Simulation summary

When Na4SrSI4 (P4/nmm) is calculated with diffusion Monte Carlo on cohesion (with LDA's fixed nodes, against r2SCAN), the DMC correction to E_coh is 0.07 eV atom⁻¹.
When monoclinic MgBe5P4 (#10) is calculated with diffusion Monte Carlo on cohesion (with LDA's fixed nodes, against r2SCAN), the DMC correction to E_coh is -0.28 eV atom⁻¹.